Formula & Space group & Theory & Formation energy [eV/atom] \\
\hline
Cu$_{2}$O$_{2}$Sr & I4/mmm & DFT (r2SCAN) & -1.43 \\